zirconium silicon telluride (ZrSiTe) (P4/nmm)
functional: r2SCAN+D3(BJ)
unit cell volume (Z = 2): 134.0 Å³

Pb$_2$Ti$_6$O (P$\bar{3}$m1)
functional: DFT-r2SCAN
unit cell volume (9 atoms): 149.3 Å³

magnesium germanium nitride (MgGeN$_2$) (R$\bar{3}$m)
functional: r2SCAN+D3(BJ)
volume of the conventional unit cell (hexagonal axes): 111.3 Å³
number of atoms in the cell: 12

C$_3$NH$_5$Br (P$\bar{1}$)
functional: PET-MAD-S 1.6+D3(BJ) (machine-learned potential)
unit cell volume (20 atoms): 212.1 Å³

vacancy-ordered double perovskite rubidium hexabromostannate
functional: DFT-PBEsol
unit-cell volume (36 atoms): 1200 Å³

YFe3Ga2 (P6/mmm)
functional: DFT-PBE
cell volume V (Z = 3): 279.2 Å³
volume per atom: 15.51 Å³

TaSi$_2$C$_3$ (Imm2)
functional: SevenNet-l3i5 (machine-learned potential)
cell volume V (Z = 2): 139.6 Å³

Mn3SnN (P-4m2)
functional: optB88-vdW
unit cell volume: 62.09 Å³
number of atoms in the cell: 5
volume per atom: 12.42 Å³

LuInC3N6 (R3)
functional: r2SCAN+SOC
volume of the unit cell (hexagonal axes, Z = 3): 481.7 Å³

TiLa$_2$BaO$_6$ (R32)
functional: DFT-r2SCAN
cell volume (hexagonal axes, 30 atoms): 534.8 Å³

RuScP (P$\bar{6}$2m)
functional: DFT-r2SCAN
cell volume: 134.0 Å³
number of atoms in the cell: 9

SnSTe (R3m)
functional: DFT-r2SCAN
volume of the unit cell (hexagonal axes): 251.6 Å³
number of formula units Z: 3